DFT results

Formula & Symmetry & Theory & Result \\
\hline
orthorhombic Cu₂GeSe₃ & Imm2 & SevenNet-l3i5 (machine-learned potential) & cell volume (12 atoms) 267.3 Å³; volume per atom 22.27 Å³ \\
orthorhombic Cd₂HgS₂Se & Imm2 & PBE & cell volume 331.2 Å³; number of formula units Z 2 \\
monoclinic K₂ZrGe₂O₇ & C2/c & LDA & cell volume (48 atoms) 661.0 Å³; volume per atom 13.77 Å³ \\
L21 MnFe₂P & - & PBE & cell volume 170.7 Å³; number of formula units Z 4; volume per atom 10.67 Å³ \\
monoclinic NiPt₅Cu₄Ga₂ & C2/m & r2SCAN & cell volume (24 atoms) 321.6 Å³ \\
orthorhombic ordered Si₀.₅Ge₀.₅ & Iba2 & GFN1-xTB (tight binding) & cell volume (16 atoms) 340.6 Å³; volume per atom 21.29 Å³ \\
rhombohedral KPbBr₃ & R3c & r2SCAN+rVV10 & cell volume (hexagonal axes) 1118 Å³; number of formula units Z 6 \\
CoNi5Cu4 & P4/mmm & EAM (force field) & cell volume (Z = 1) 112.8 Å³ \\
tetragonal CuCo₂Al₃ & I4/mmm & r2SCAN & cell volume 282.6 Å³; number of atoms in the cell 24 \\
orthorhombic YHfNO₂ & I2₁2₁2₁ & r2SCAN & cell volume (Z = 4) 259.5 Å³; volume per atom 12.97 Å³ \\
trigonal TiMo₄Te₆Se₄ & P3m1 & vdW-DF-cx & cell volume 349.6 Å³; number of formula units Z 1; volume per atom 23.30 Å³ \\
tetragonal CuGaHfS₄ & P4₁22 & r2SCAN & cell volume (28 atoms) 537.3 Å³ \\
cubic MgCo₂S₄ & Fd3̄m & r2SCAN & cell volume 929.0 Å³; number of atoms in the cell 56 \\
monoclinic Sr₂PtIn₂ & C2/m & r2SCAN & cell volume (Z = 4) 587.4 Å³ \\
MgZnO2 & I41/amd & rigid-ion Morse (force field) & cell volume 148.6 Å³; number of formula units Z 4 \\
Na3H2At & I4/mmm & rev-vdW-DF2 & cell volume 259.1 Å³; number of atoms in the cell 12 \\